Q: What does r²SCAN with HSE06 band edges give for the 4H-SiC(000-1)–NbRh interface (remark: this method failed its lab check)?
A: The φBn is 1.33 eV and the φBp is 1.80 eV.